Calculated properties

MnRh [Pm-3m, No. 221]; PBEsol (remark: doubtful: a reported test of magnetic order or of stability may not show what is said of it; other calculations of this phase find no net moment); net moment per formula unit: 4.05 μB
Co3RuSiGe [Pm]; PBE (remark: another spin order may be lower); net moment per formula unit: 0.80 μB
In3GaBr4 [Pmm2, No. 25]; r²SCAN+rVV10; net moment per formula unit: 0.00 μB
Be35ReO36 [P3m1, No. 156]; r2SCAN; net moment per formula unit: 5.00 μB
GaVO4 [P-1]; r2SCAN; net moment per formula unit: 0.00 μB
CdInIrS4 [Imma, No. 74]; r2SCAN; net moment per formula unit: 0.00 μB
Na3Sr3FeAs4 [P63mc, No. 186]; r2SCAN; net moment per formula unit: 0.00 μB
FeSeBr [Pmn21, No. 31]; r²SCAN+rVV10; net moment per formula unit: 0.00 μB